[r²SCAN+U] triclinic NaTiSi2O6: second-order elastic constant C24 = 16.1 GPa, second-order elastic constant C25 = 0.3 GPa, second-order elastic constant C26 = -1.3 GPa, second-order elastic constant C34 = -7.8 GPa, second-order elastic constant C35 = 2.8 GPa, second-order elastic constant C36 = -2.0 GPa
[r2SCAN] Zr3Rh5 in Cmcm: Ep,mid/Ep,max of the three principal plasma energies = 0.93, solar absorptance of a flat surface = 42 %, visible light transmittance of a film 200 nm thick = 0.00 %, −ε1/ε2 at 555 nm = 0.00, optical reflectivity at a wavelength of 555 nm = 52 %, absolute reflectance anisotropy between polarizations at 555 nm = 1 points
[r2SCAN] zinc(II) oxide, S dopant on an O site neighboring a Si dopant on a Zn site (S(O)–Si(Zn)): minimum computed energy of the pair at 3.23 Å relative to the pair at its shortest separation (total charge +2) = -0.42 eV, minimum computed energy of the pair at 3.79 Å relative to the pair at its shortest separation (total charge +2) = -0.65 eV, minimum computed energy of the pair at 4.57 Å relative to the pair at its shortest separation (total charge +2) = -0.73 eV
[HSE06@PBE] CdI2-type magnesium diiodide: theoretical minimum direct band gap = 4.689 eV